Computed values

A15 V₃Si (#223), under +0.75% shear between [110] and [001] by PBEsol+DMFT → max. long-lived d moment (PM state) 0.296 Bohr magnetons, instantaneous d-shell moment (maximum over sites) 1.874 Bohr magnetons, mass enhancement factor 1.300
CoAuInSb (P2/m) by PBEsol+DMFT → max. long-lived d moment (PM state) 0.264 Bohr magnetons, instantaneous d-shell moment (maximum over sites) 1.430 Bohr magnetons, mass enhancement factor 1.403
Y₃IrIn (#69) by r2SCAN → resistivity–mean free path product along the worst axis 34.3 ×10⁻¹⁶ Ω m², spin polarization of the current 13 %
PtSeTe/HfSe₂ heterobilayer by r²SCAN+rVV10 with HSE06 band edges (remark: unreliable, as it has next to no gap) → conduction band offset of the top layer with respect to the bottom layer 0.930 eV
Cr(110)/Si-ended Mo₃Si(110) interface by r²SCAN+rVV10 → separation work 4.10 J/m², work of adhesion (lesser of the work of separation and twice the metal surface energy) 4.10 J/m², contact angle (CA) 72 °, interface distance d_int 1.86 Å
Sc₂IrIn (#123) by r2SCAN → incompressibility 100 GPa
Li5NbO5 (C2/m), (010) surface, ending in Li5NbO5 over Li5NbO5, from the bulk band edges by r2SCAN → VBM depth below vacuum 5.76 eV
BaCO₃ (#160) by G0W0 from r²SCAN (with r²SCAN's spin-orbit coupling added) → calculated smallest direct gap from G0W0 with spin-orbit coupling 7.92 eV, calculated difference between the direct and fundamental band gaps (G0W0+SOC) 0.18 eV
PdSe₂ (#14), palladium vacancy defect, growth conditions most conducive to defect formation by r²SCAN+rVV10 with HSE06 band edges (remark: further charges may be stable) → defect formation energy of the -2 charge state for E_F at the valence band edge 2.35 eV
MgCdTe2 (Pmc21) by r²SCAN+rVV10 → shear modulus 12.8 GPa, Young's modulus 34.7 GPa, Poisson's coefficient ν 0.36, D_calc 4.78 g/cc, hydrostatic bulk modulus 40.3 GPa, A_U 0.24
2H-SiC (#186) by r2SCAN → D_calc 3.22 g/cc, formation energy ΔE_cp relative to the most competing phases -295 meV per atom, crystal binding energy relative to isolated atoms 6.44 eV/atom; vs measured: density 3.2 g/cm³ (2H wurtzite, single crystal, X-ray density, X-ray diffraction); SiC (phase not stated): cohesive energy 283 kcal/mol, or 6.14 eV per atom (heat of vaporization)
Cd₂HgTe₃ (#156) by r2SCAN → lattice parameter a 4.643 Å, lattice parameter c 11.35 Å, D_calc 6.331 g/cc, average nearest-neighbour interatomic distance 2.840 Å